We ran r2SCAN on wurtzite-stannite MnCu2GeS4 and found that its antiferromagnetic-to-paramagnetic transition temperature is 9.6 K, its magnetic ordering temperature in the mean-field approximation is 24 K, its θCW is -31 K, its magnon energy bandwidth is 2.9 meV and its speed of the fastest magnons is 2.1 km/s. Measurements on it find a Néel temperature of 10 K (approximate).
When GdNaCl4 in P-1, #2 is calculated with r²SCAN+rVV10, the antiferromagnetic-to-paramagnetic transition temperature is 0.66 K, the magnetic ordering temperature in the mean-field approximation is 2.4 K, the θCW is -0.58 K, the magnon energy bandwidth is 0.23 meV and the speed of the fastest magnons is 0.067 km/s.
When V2GaTe4 in C2/m, #12 is calculated with r2SCAN, the antiferromagnetic-to-paramagnetic transition temperature is 302 K, the magnetic ordering temperature in the mean-field approximation is 671 K, the θCW is 612 K, the magnon energy bandwidth is 318 meV and the speed of the fastest magnons is 12 km/s.
We ran r2SCAN on ZrFe4Ge6 in I-42m (remark: The state that began with all its spins parallel has lost its moments, and lies 16 meV per spin above this order in r2SCAN, which is far less than parallel spins do in the model. So its spins don't follow the model, and none of these values can be relied on) and found that its antiferromagnetic-to-paramagnetic transition temperature is 142 K, its magnetic ordering temperature in the mean-field approximation is 270 K, its θCW is -1020 K, its magnon energy bandwidth is 180 meV and its speed of the fastest magnons is 95 km/s.
We ran r²SCAN+U on CoSr2BaF8 in P2/m, #10 and found that its antiferromagnetic-to-paramagnetic transition temperature is 1.1 K, its magnetic ordering temperature in the mean-field approximation is 4.8 K, its θCW is -4.9 K, its magnon energy bandwidth is 0.83 meV, its speed of the fastest magnons is 0.52 km/s and its lowest spin-wave speed c_min is 0.05 km/s.
We ran r2SCAN on MnCaOSe in Pnma, #62 and found that its antiferromagnetic-to-paramagnetic transition temperature is 225 K, its magnetic ordering temperature in the mean-field approximation is 577 K, its θCW is -629 K, its magnon energy bandwidth is 60 meV and its speed of the fastest magnons is 22 km/s.
When SrGd2O4 in Fd-3m is calculated with r2SCAN, the antiferromagnetic-to-paramagnetic transition temperature is 0.56 K, the magnetic ordering temperature in the mean-field approximation is 8.6 K, the θCW is -25 K and the magnon energy bandwidth is 1.2 meV. When SrGd2O4 (orthorhombic, Pnma) is measured, the Néel temperature is 2.8 K and the Curie-Weiss temperature is -6 K.
We ran r2SCAN on Co2TiMg in P4/mmm, #123 and found that its antiferromagnetic-to-paramagnetic transition temperature is 501 K, its magnetic ordering temperature in the mean-field approximation is 636 K, its θCW is -106 K and its lowest spin-wave speed c_min is 67 km/s.
We ran r²SCAN+U on Nb2Co2O7 in C2/m, #12 and found that its antiferromagnetic-to-paramagnetic transition temperature is 12 K, its magnetic ordering temperature in the mean-field approximation is 23 K, its θCW is -23 K, its magnon energy bandwidth is 4.8 meV, its speed of the fastest magnons is 2.0 km/s and its lowest spin-wave speed c_min is 0.59 km/s.
We ran r2SCAN on GaNi2YSr2O7 in Ima2, #46 and found that its antiferromagnetic-to-paramagnetic transition temperature is 129 K, its magnetic ordering temperature in the mean-field approximation is 205 K, its θCW is -279 K, its magnon energy bandwidth is 58 meV and its speed of the fastest magnons is 21 km/s.
When VHgTeO6 in C2/c, #15 is calculated with r2SCAN, the antiferromagnetic-to-paramagnetic transition temperature is 15 K, the magnetic ordering temperature in the mean-field approximation is 25 K, the θCW is -22 K, the magnon energy bandwidth is 14 meV, the speed of the fastest magnons is 8.5 km/s and the lowest spin-wave speed c_min is 2.0 km/s.
We ran r²SCAN+U on henmilite (Ca2CuB2O12H12) in P-1, #2 and found that its antiferromagnetic-to-paramagnetic transition temperature is 1.8 K, its magnetic ordering temperature in the mean-field approximation is 4.1 K, its θCW is -4.0 K, its magnon energy bandwidth is 2.1 meV, its speed of the fastest magnons is 1.3 km/s and its lowest spin-wave speed c_min is 0.07 km/s.
We ran r2SCAN on Al5Co4V in P4/mmm, #123 (remark: The state that began with all its spins parallel has moments of quite other sizes and reversed spins on V and Co2, and lies 24 meV per spin above this order in r2SCAN, which is far less than spins in those directions do in the model. So its spins don't follow the model, and none of these values can be relied on) and found that its antiferromagnetic-to-paramagnetic transition temperature is 762 K, its magnetic ordering temperature in the mean-field approximation is 1430 K, its θCW is -1280 K, its magnon energy bandwidth is 584 meV and its lowest spin-wave speed c_min is 110 km/s.
When FeBa3SbO7 in I4mm, #107 is calculated with r2SCAN, the antiferromagnetic-to-paramagnetic transition temperature is 293 K, the magnetic ordering temperature in the mean-field approximation is 676 K, the θCW is -625 K, the magnon energy bandwidth is 75 meV, the speed of the fastest magnons is 33 km/s and the lowest spin-wave speed c_min is 0.18 km/s.
When Li2CrCl4 in C2/c is calculated with r²SCAN+U, the antiferromagnetic-to-paramagnetic transition temperature is 6.1 K, the magnetic ordering temperature in the mean-field approximation is 19 K, the θCW is -15 K, the magnon energy bandwidth is 3.1 meV, the speed of the fastest magnons is 1.4 km/s and the lowest spin-wave speed c_min is 0.22 km/s.
We ran r²SCAN+U+rVV10 on MnAl2Br2Cl6 in C2/m and found that its antiferromagnetic-to-paramagnetic transition temperature is 1.8 K, its magnetic ordering temperature in the mean-field approximation is 2.5 K, its θCW is -2.5 K, its magnon energy bandwidth is 0.26 meV, its speed of the fastest magnons is 0.20 km/s and its lowest spin-wave speed c_min is 0.12 km/s.